Simulation summary

We ran r²SCAN+rVV10 on the (011) surface plane of Sc₂Te₃ (scandium(III) telluride) (space group Immm, No. 71) (top layer Te, then Sc, Te and Sc, from the bulk band edges) and found that its surface ionization energy is 5.04 eV. We ran HSE06 on a (101)-oriented Ca2 O1 P2 Sr2 surface (space group I4/mmm, No. 139) (top layer CaO, then Sr, from the bulk band edges) and found that its surface ionization energy is 2.78 eV. When the (0001) surface of BaZr(BO3)2 (space group R-3c) (ending in half a plane of Ba over BO3, from the bulk band edges) is calculated with HSE06, the surface ionization energy is 5.20 eV. When the (010) surface of wolframite-type MnMoO4 (space group P2/c) (ending in 2 O over Mn, from the bulk band edges) is calculated with r²SCAN+U, the surface ionization energy is 5.96 eV.